According to DFT-r2SCAN, a (110) slab of SnCa2Ge2 (space group P4/mbm, tetragonal) has a vacuum work function of 3.6 eV.
According to DFT-r2SCAN, a (100) slab of AlAg4Au (space group Cmmm, orthorhombic) (7.8 Å film) has a vacuum work function of 4.4 eV.